* Rb2LiSb in No. 194: DFT-r2SCAN computed Kane energy parameter of the lowest vertical band-to-band transition 0.00 eV, computed absorption onset relative to the band gap 0.20 eV
* Cs2BH4 in P3m1: r2SCAN+rVV10 lowest principal plasma energy 0.25 eV, solar absorptance of a flat surface 72 %, negative of the ratio of the real to the imaginary part of the permittivity at 633 nm 0.00, optical reflectivity at a wavelength of 633 nm 6 %, visible light transmission (VLT) at 10 nm film thickness 95 %, reflectance difference between polarizations at 633 nm 11 points
* HfOS in No. 198: DFT (LDA) electron band mass 0.85 m0
* Cs2YI2Cl4 in No. 139: r2SCAN+rVV10 mass per unit volume 3.85 g/cm3, E_compound − E_competing phases 169 meV atom⁻¹, cohesion energy 3.58 eV atom⁻¹, N(EF) 0.46 per eV per atom
* Pb2PtI6 in No. 14: r2SCAN+rVV10 E_form -0.51 eV atom⁻¹
* zinc-blende SiC, uniaxial strain ∥ [001]: -3%: DFT-PBE hole eff. mass (directional harmonic avg.) 0.492 m0, strain energy Es 9.264 meV atom⁻¹, applied uniaxial stress (σ > 0 for tension) -9.209 GPa; vs experiment: unstrained SiC (3C, F-43m): hole mass = 0.45 m_e
* Cd3Pb in No. 221: DFT-r2SCAN (remark: doubtful: the cell and its end members may not have kept one structure) ΔH_mix from the Fm-3m end members Pb and Cd 46.74 meV atom⁻¹
* CaZn2BiSb in No. 156: HSE06+D3 magnetic moment per atom 0.00 μ_B/atom